First-principles data

Ti3WC4 [P4/mmm] / r²SCAN / density 7.68 g/cc / energy of cohesion 7.30 eV/atom / N(EF) 0.324 per eV per atom